According to r²SCAN, Ti2V3C4 (space group C2/m) has a formation energy of -0.7 eV per atom.
According to r²SCAN, Pb7Se3Te4 (space group R-3m) (R-3m order with 29% unlike pairs) has a formation energy of -0.6 eV per atom.